{"compound": "Sc(TeO3)F", "space_group": "No. 52", "method": "r²SCAN", "electron DOS effective mass [m_0]": 1.8, "electron effective density of states (Nc) at 300 K [cm^-3]": 5.8e+19, "E_CB2 − E_CB1 [eV]": 0.00, "m_h [m_0]": 2.5, "hole DOS effective mass [m_0]": 3.8, "effective density of states for holes at T = 300 K [cm^-3]": 1.8e+20}
{"compound": "strontium nickel rhodium oxide (Sr2NiRhO6)", "space_group": "No. 225", "method": "r²SCAN+U", "electron DOS effective mass [m_0]": 11, "electron effective density of states (Nc) at 300 K [cm^-3]": 9.3e+20, "CB1–CB2 separation within the CBM spin channel [eV]": 0.00, "m_h [m_0]": 1.2, "hole DOS effective mass [m_0]": 2.6, "effective density of states for holes at T = 300 K [cm^-3]": 1.1e+20}
{"compound": "Mn2Al4Si5O18", "space_group": "Cccm", "method": "r²SCAN+U", "electron DOS effective mass [m_0]": 0.56, "electron effective density of states (Nc) at 300 K [cm^-3]": 1e+19, "CB1–CB2 separation within the CBM spin channel [eV]": 0.91, "hole DOS effective mass [m_0]": 22, "effective density of states for holes at T = 300 K [cm^-3]": 2.6e+21, "VB1–VB2 splitting in the spin channel of the VBM [eV]": 0.01}
{"compound": "Fr2SeF6", "space_group": "P-3m1", "method": "r²SCAN", "electron DOS effective mass [m_0]": 2.2, "electron effective density of states (Nc) at 300 K [cm^-3]": 8.1e+19, "E_CB2 − E_CB1 [eV]": 0.53, "m_h [m_0]": 20, "hole DOS effective mass [m_0]": 24, "effective density of states for holes at T = 300 K [cm^-3]": 2.9e+21}
{"compound": "C35H33NO4S", "space_group": "No. 1", "method": "r²SCAN+rVV10", "electron DOS effective mass [m_0]": 13, "electron effective density of states (Nc) at 300 K [cm^-3]": 1.2e+21, "E_CB2 − E_CB1 [eV]": 0.77, "m_h [m_0]": 9.2, "hole DOS effective mass [m_0]": 6.0, "effective density of states for holes at T = 300 K [cm^-3]": 3.7e+20}
{"compound": "AmI2·2H2O", "space_group": "C2/c", "method": "r²SCAN", "electron DOS effective mass [m_0]": 0.17, "electron effective density of states (Nc) at 300 K [cm^-3]": 1.8e+18, "CB1–CB2 separation within the CBM spin channel [eV]": 0.68, "E_CBM(opposite spin) − E_CBM [eV]": 0.40, "hole DOS effective mass [m_0]": 22, "effective density of states for holes at T = 300 K [cm^-3]": 2.6e+21}
{"compound": "C12H14N2O2", "space_group": "No. 2", "method": "r²SCAN+rVV10", "electron DOS effective mass [m_0]": 8.7, "electron effective density of states (Nc) at 300 K [cm^-3]": 6.4e+20, "E_CB2 − E_CB1 [eV]": 0.06, "m_h [m_0]": 6.1, "hole DOS effective mass [m_0]": 9.7, "effective density of states for holes at T = 300 K [cm^-3]": 7.5e+20}
{"compound": "rubidium potassium gold phosphide (RbK4AuP2)", "space_group": "No. 194", "method": "r²SCAN+rVV10", "electron DOS effective mass [m_0]": 0.32, "electron effective density of states (Nc) at 300 K [cm^-3]": 4.6e+18, "E_CB2 − E_CB1 [eV]": 0.67, "m_h [m_0]": 3.9, "hole DOS effective mass [m_0]": 11, "effective density of states for holes at T = 300 K [cm^-3]": 9.7e+20}